Simulation summary

compound  symmetry  theory  result
orthorhombic Ti₃H₂  Immm  DFT (r2SCAN)  unit cell volume (10 atoms) 114.3 Å³
rhombohedral Mn₃Si₂  R3̄m  DFT (r2SCAN)  unit cell volume (hexagonal axes) 413.9 Å³; number of formula units Z 6
monoclinic La₃Co₂Sn₄  C2/m  DFT (r2SCAN)  unit cell volume (18 atoms) 465.3 Å³
tetragonal cupric oxide  P4₂/mmc  DFT (r2SCAN)  unit cell volume (4 atoms) 43.15 Å³; volume per atom 10.79 Å³
alpha-zirconium  P6₃/mmc  DFT (r2SCAN)  unit cell volume (2 atoms) 47.02 Å³
VCuNi  P-6m2  DFT (r2SCAN)  unit cell volume 35.04 Å³; number of atoms in the cell 3
trigonal Ta₃NbGa₂C₂  P3m1  DFT (r2SCAN)  unit cell volume (8 atoms) 113.8 Å³
tetragonal ScTiAg₄  P4/mmm  DFT (r2SCAN)  unit cell volume 106.4 Å³; number of atoms in the cell 6